Simulation summary

Formula & Space group & Method & Mean Bader basin volume (C) [Å³] & Mean Bader basin volume (H) [Å³] & Mean Bader basin volume (S) [Å³] & Mean Bader basin volume (Cl) [Å³] \\
\hline
C$_{15}$H$_{18}$Cl$_{2}$S$_{2}$ & C2/c & r²SCAN+rVV10 & 9.5 & 6.4 & 25.9 & 29.1 \\